Calculated properties

crystal; symmetry; theory; electron density of states mass [m_e]; effective density of conduction states at 300 K [per cm³]; distance to the next conduction band [eV]; hole mass [m_e]; hole density of states mass [m_e]; effective density of valence states at 300 K [per cm³]; experiment
Bi2Se3; C2/m; r2SCAN+rVV10; 0.36; 5.4e+18; 1.00; 0.87; 1.8; 6.3e+19; Bi2Se3 (R-3m): hole mass 0.12 m_e
InK5Mo4O16; C2/c; DFT (r2SCAN); 5.3; 3.1e+20; 0.14; 48; 20; 2.2e+21; -